First-principles data

DFT-r2SCAN predicts that ZrCo2Ga Heusler alloy has a cell volume V (16 atoms) of 218.8 Å³. DFT-PBEsol gives CaGeF6 (No. 163) a unit-cell volume (Z = 2) of 225.2 Å³. HSE06+D3(BJ) gives C3H5NSe2 (No. 2) a volume of the unit cell (Z = 2) of 278.3 Å³ and a volume per atom of 12.65 Å³. DFT-PBE predicts that α-MnTe (remark: not the ground state) has a volume of the unit cell of 91.36 Å³ and a number of formula units Z of 2. DFT-PBEsol predicts that ScIn3Al2N6 (No. 8) has a volume of the conventional unit cell of 322.9 Å³, a number of atoms in the cell of 24 and a volume per atom of 13.46 Å³. PET-OMAD-S+D3(BJ) (machine-learned potential) gives Sn2S3Se (No. 6) a conventional cell volume of 262.0 Å³ and a number of atoms in the cell of 12. SCAN+rVV10 predicts that ScAlN2 (Pmc21) (remark: doubtful: it relaxed to a cell whose proportions differ from the given one's by over 8%) has a cell volume V (8 atoms) of 95.90 Å³ and a volume per atom of 11.99 Å³. DFT-r2SCAN gives Rb2LiLuCl6 (No. 166) a volume of the conventional unit cell (hexagonal axes) of 1639 Å³, a number of formula units Z of 6 and a volume per atom of 27.32 Å³.